DFT-HSE06 run on amorphous GeO2, La on Ge's site (remark: this method failed its lab check; a learned potential made the glass) finished: σ[ε(0/-1)] over sites, level referenced to the VBM = 0.26 eV